Simulation summary

At the r²SCAN level, PbZn4Se5 (I-4m2, No. 119) shows a unit-cell volume (20 atoms) of 509.4 Å³ and a volume per atom of 25.47 Å³.
According to GGA-PBEsol, L12 Fe3Ni (Pm-3m) has a unit cell volume of 42.92 Å³ and a number of formula units Z of 1.
At the vdW-DF-C09 level, Ba2Cd2Au4ZnAg (C222, No. 21) shows a unit cell volume of 478.8 Å³ and a number of atoms in the cell of 20.
According to r²SCAN, DyTh3Pd12 (P-3m1) has a unit cell volume of 289.1 Å³, a number of formula units Z of 1 and a volume per atom of 18.07 Å³.
At the GGA-PBEsol level, RbSc5Te7Se (Cm, No. 8) shows a cell volume V (Z = 2) of 831.3 Å³.
At the r²SCAN level, titania (P3_221, No. 154) shows a volume of the unit cell of 177.1 Å³ and a number of formula units Z of 3.
At the MS-PBEl level, MgLaRhSi2 (F222, No. 22) shows a unit cell volume (Z = 4) of 376.3 Å³.
According to r²SCAN, Hf6SnSi (Pm-3) has a unit cell volume of 164.1 Å³ and a number of formula units Z of 1.
According to HSE, Sc2BiSbO6 (R3) has a cell volume V (hexagonal axes, Z = 3) of 442.6 Å³ and a volume per atom of 14.75 Å³.
According to r²SCAN, RbKSi4O9 (R3, No. 146) has a unit-cell volume (hexagonal axes, 135 atoms) of 2349 Å³ and a volume per atom of 17.40 Å³.
According to r²SCAN, Na2InSn (F-43m) has a unit cell volume of 417.4 Å³, a number of atoms in the cell of 16 and a volume per atom of 26.09 Å³.
According to SevenNet-l3i5 (machine-learned potential), Fe3Si (Fm-3m) has a volume of the conventional unit cell (16 atoms) of 175.9 Å³.
At the r2SCAN+U level, Li3Mn2In3O8 (P3m1, No. 156) shows a conventional cell volume of 183.4 Å³ and a number of formula units Z of 1.
At the r²SCAN level, Sr5CuNb36O96 (P1) shows a unit cell volume (138 atoms) of 1798 Å³.
According to r²SCAN, GdAlO3 (R-3c) has a conventional cell volume (hexagonal axes) of 308.7 Å³, a number of atoms in the cell of 30 and a volume per atom of 10.29 Å³.
According to r²SCAN, Co2AgSn4 (R-3m) has a conventional cell volume (hexagonal axes) of 410.4 Å³ and a number of atoms in the cell of 21.
At the PET-MAD-S 1.6 (machine-learned potential) level, indium tantalate (Pnc2, No. 30) shows a unit-cell volume (12 atoms) of 144.7 Å³.
According to GGA-PBEsol, B33 ZrNi (Cmcm) has a conventional cell volume of 129.3 Å³ and a number of atoms in the cell of 8.
At the PBE+D3(BJ) level, ordered WS1.5Se0.5 (P2_1/m, No. 11) shows a volume of the conventional unit cell (12 atoms) of 216.5 Å³.
At the GGA-PBEsol level, Zr2SbO2 (Fmmm, No. 69) (remark: doubtful: it relaxed to a cell whose proportions differ from the given one's by over 8%) shows a volume of the unit cell (Z = 4) of 306.7 Å³.
At the HSE level, Y2O (Fddd, No. 70) shows a unit cell volume (Z = 8) of 482.9 Å³.
According to r²SCAN, Sc5Au2Si2 (Cmce, No. 64) has a unit cell volume (Z = 4) of 713.9 Å³.
At the r²SCAN level, MoNb9 (P4/mmm, No. 123) shows a volume of the unit cell of 176.7 Å³, a number of formula units Z of 1 and a volume per atom of 17.67 Å³.
According to r²SCAN, Ti10Sb7 (P-31m, No. 162) has a unit cell volume of 321.3 Å³ and a number of formula units Z of 1.
At the r2SCAN+rVV10 level, BaGe2As2 (P42mc) shows a volume of the unit cell (Z = 4) of 529.2 Å³.
At the SOGGA level, MnGa2Al6 (P-62c, No. 190) shows a conventional cell volume of 272.9 Å³ and a number of formula units Z of 2.
At the r²SCAN level, ordered Cu2Br0.5Cl2.5 (Pmmn, No. 59) shows a volume of the conventional unit cell (20 atoms) of 426.0 Å³.
According to r²SCAN, Cu2CN2 (I4/mmm, No. 139) has a cell volume of 121.9 Å³ and a number of formula units Z of 2.
At the GGA-PBEsol level, MgMoN2 (P63mc) shows a volume of the conventional unit cell (Z = 2) of 85.57 Å³.
At the r²SCAN level, YScInN3 (C2/m, No. 12) shows a unit-cell volume of 312.1 Å³ and a number of atoms in the cell of 24.
At the MACE-MPA-0 (machine-learned potential) level, MgCd2CoO4 (Cm, No. 8) shows a unit cell volume of 232.8 Å³ and a number of formula units Z of 2.
According to r2SCAN+rVV10, magnesium tetrahydroaluminate (P2, No. 3) has a volume of the conventional unit cell (Z = 1) of 99.33 Å³.